| compound | space group | system | theory | result | measured |
|---|---|---|---|---|---|
| LaNi₄Ga | Cmmm | - | r2SCAN | optical absorption per unit volume of a small spherical particle in water between 400 and 700 nm 19 μm²/μm³; optical absorption per unit volume of a small spherical particle in water between 700 and 1350 nm 4.1 μm²/μm³ | - |
| alpha-SnS | Pnma | +3% biaxial strain parallel to (001), zero out-of-plane strain | HSE06 | computed E_g 1.79 eV | unstrained SnS (Pnma): band gap 1.06 eV (single crystal, 300 K, indirect, XPS and IPES) |
| CuNiO2 | R-3m | on the lattice of CuFeO2 | PBEsol | total magnetic moment per atom 0.23 μ_B/atom | - |
| Ba₆PdS₅ | C2/m | - | r2SCAN+rVV10 | hole mass 7° off [101̄] 0.95 m0; m_h* (∥ b) 5.3 m0; hole mass 7° off [101] 5.8 m0 | - |
| C₁₂H₁₆N₂O | P1̄ | - | r2SCAN | r2SCAN-calculated gap in the absence of spin-orbit effects 2.91 eV | - |
| Ba₂SrAg₃ | P4/mmm | - | r2SCAN | Bader partial charge averaged over Ba sites 1.12 e; Bader partial charge averaged over Sr sites 1.30 e; Bader partial charge averaged over Ag sites -1.18 e | - |
| Sc₃Cu₄Ga₂ | C2/m | - | r2SCAN | elastic constant C11 170 GPa; elastic constant C12 76.4 GPa; elastic constant C13 66.2 GPa; elastic constant C22 203 GPa; elastic constant C23 74.2 GPa; elastic constant C33 153 GPa | - |
| Li₂MoO₃ | C2/m | - | r2SCAN+U | electron DOS effective mass 1.6 m0; N_C (300 K) 5.2e+19 cm^-3; energy separation to the next conduction band of the same spin 0.17 eV; hole eff. mass 4.8 m0; m_h* (DOS) 9.5 m0; effective valence band density of states (300 K) 7.4e+20 cm^-3 | - |